DFT results

HSE06 run on AuRhFe2 (space group C2/m) finished: cell volume per atom = 14.3 Å^3/atom